First-principles data

Ba3In(BO3)3 [R-3]
functional: DFT-r2SCAN
mean electron mass: 0.67 m_e

PtIn8O8 [Fm-3m]
functional: DFT-r2SCAN
mean electron mass: 0.14 m_e

In2GaBr3 [Immm]
functional: r2SCAN+rVV10
mean electron mass: 0.30 m_e

Cs3H2F [Immm]
functional: DFT (LDA)
remark: doubtful
mean electron mass: 0.83 m_e

MgTlSb [P4/nmm]
functional: MVS
mean electron mass: 0.23 m_e

PbPuRuO6 [P-31c]
functional: DFT-r2SCAN
mean electron mass: 17.00 m_e

Cd6S5Te [C2]
functional: DFT-r2SCAN
mean electron mass: 0.14 m_e

PbAu2SiSe4 [I222]
functional: DFT-HSE06
mean electron mass: 0.50 m_e

Ag2AlGaS3Te [P1]
functional: EV93
mean electron mass: 0.21 m_e

alpha-KrF2 [I4/mmm]
functional: rev-vdW-DF2
mean electron mass: 1.07 m_e

CsNa2TcO4 [I-42m]
functional: DFT-r2SCAN
mean electron mass: 2.80 m_e

Sc2VAsO8 [I-4], uniaxial strain ∥ [001]: +2%, transverse dimensions constant
functional: DFT-r2SCAN
mean electron mass: 3.47 m_e

NaC2Se2 [C2/m]
functional: TASK
remark: doubtful
mean electron mass: 2.13 m_e

Ba2CaF8 [Cm]
functional: DFT-r2SCAN
mean electron mass: 9.50 m_e

RbBrCl2 [R-3m], biaxially strained by +2% in the (0001) plane, cell otherwise fixed
functional: DFT-PBEsol
mean electron mass: 0.97 m_e

wurtzite CdTe [P63mc], +0.8% biaxial strain in the (10-10) plane
functional: GLLB-SC
mean electron mass: 0.08 m_e
measured: unstrained CdTe (zincblende, F-43m): electron mass 0.11 m_e (300 K)

KBePaS4 [P21/m]
functional: DFT-r2SCAN
mean electron mass: 9.40 m_e

KAlSe2 [I-42d]
functional: DFT (LDA)
mean electron mass: 0.24 m_e

K2ZnCl2Br2 [I4/mmm]
functional: DFT-PBEsol
mean electron mass: 0.46 m_e

LaZrNbO6 [P-31c], using the LaTiNbO6 cell parameters
functional: TM
mean electron mass: 1.71 m_e

PbCdSe2 [P63mc], -1.5% uniaxial deformation along [11-20]
functional: DFT (LDA)
remark: doubtful
mean electron mass: 0.24 m_e

CO2-III, -1.2% uniaxial deformation along [100]
functional: r2SCAN-L
mean electron mass: 0.74 m_e

Na3Ce3ThS8 [R-3m]
functional: r2SCAN+rVV10
mean electron mass: 13.00 m_e

MgCdZn4Te6 [P3m1]
functional: DFT (LDA)
mean electron mass: 0.09 m_e

Pb3Cd2S5 [I4/mmm], (100)-plane biaxial strain: -0.75%
functional: DFT (LDA)
mean electron mass: 0.23 m_e

RbH2SeI [Pmma]
functional: r2SCAN+rVV10
mean electron mass: 0.41 m_e

Sr3(PO4)2 [P21/c]
functional: DFT-r2SCAN
mean electron mass: 0.56 m_e

PaBr3 [P-1]
functional: r2SCAN+rVV10
mean electron mass: 3.20 m_e

LiCo(PO4)F [P-1]
functional: r2SCAN+U
mean electron mass: 6.10 m_e

C6H5BrN2 [P-1], at 4 GPa
functional: EV93
remark: doubtful
mean electron mass: 2.08 m_e

SrZnOTe [Cmc21]
functional: DFT-r2SCAN
mean electron mass: 0.24 m_e

Cd3Zn2Te3Se2 [Cm]
functional: HISS
mean electron mass: 0.12 m_e